Calculated properties

Zr4TiCrN6 (C2/m)
functional: MACE-MPA-0 (machine-learned potential)
unit cell volume (24 atoms): 276.9 Å³

In₃Ca (Pm3̄m, No. 221)
functional: MACE-MPA-0 (machine-learned potential)
unit cell volume: 105.8 Å³
number of atoms in the cell: 4

Pt8Ni (I4/mmm)
functional: PET-OMat-S (machine-learned potential)
unit cell volume (18 atoms): 272.5 Å³

B₆AlInP₄As₄ (P1, No. 1)
functional: PET-MAD-S 1.6 (machine-learned potential)
unit cell volume: 240.7 Å³
number of formula units Z: 1

KBrCl₂ (R3̄m, No. 166)
functional: PET-OMAD-S (machine-learned potential)
unit cell volume (hexagonal axes): 473.3 Å³
number of formula units Z: 3

AuLa₂ (P3̄m1, No. 164)
functional: r²SCAN
unit cell volume: 99.19 Å³
number of formula units Z: 1

Sn₂PtRuTa₂ (I4̄2d, No. 122)
functional: r²SCAN
unit cell volume (Z = 4): 476.4 Å³
volume per atom: 19.85 Å³

WScF₆ (Fm3̄m, No. 225)
functional: SevenNet-0 (machine-learned potential)
unit cell volume (Z = 4): 576.9 Å³

LiRbBr₂ (R3̄m, No. 166)
functional: r2SCAN+SOC
unit cell volume (hexagonal axes): 358.8 Å³
number of formula units Z: 3

ReLaRa₂O₆ (Fm3̄m, No. 225)
functional: HSE06
unit cell volume: 651.2 Å³
number of atoms in the cell: 40

ordered GaTe₀.₂₅Se₀.₇₅ (P3m1, No. 156)
functional: PET-OMat-S+D3(BJ) (machine-learned potential)
unit cell volume (16 atoms): 413.5 Å³

Cd2Sn3O8 (C2/m)
functional: r2SCAN-L
unit cell volume: 358.8 Å³
number of formula units Z: 2
volume per atom: 13.80 Å³